Computed values

We ran B3PW91 on BaSrLa2CoTe2O12 (R3) (remark: another spin order may be lower) and found that its total spin moment per formula unit is 3.00 μB.
When SiAs2Se5 (P21/c) is calculated with r2SCAN+rVV10, the magnetic moment is 0.00 μB/formula unit.